Calculated properties

r²SCAN run on MnAu2Ag6 (P-1, No. 2) finished: magnetic moment = 0.49 μB per atom
r²SCAN run on SnGe (F-43m), (111) surface, ending in Ge over Sn and, on the other side, ending in Sn over Ge finished: mean surface excess energy per unit area = 1.02 J m-2, tensile surface stress averaged over both faces and all in-plane directions = -0.1 N/m
r²SCAN+rVV10 run on C17H20F2N4O3S (P1, No. 1) finished: nearest-neighbour C–O distance = 1.43 Å, nearest-neighbour O–S distance = 1.43 Å
HSE06 run on Ag2H2F5(100) surface (Immm, No. 71), 5.3 Å thick layer (remark: doubtful: it includes the strain energy of another functional's geometry) finished: γ_surf = 0.20 J m-2